DFT results

revTPSS predicts that TaWTi6C8 [P2/m] (remark: doubtful: it includes the strain energy of another functional's geometry) has an energy of mixing ΔE_mix (reference states: WTi3C4 and TaTi3C4, both in space group R-3m) of 0.940 meV per atom.